DFT results

DFT-HSE06 gives CsTlSO4 (Cmcm) a calculated band gap of 4.53 eV.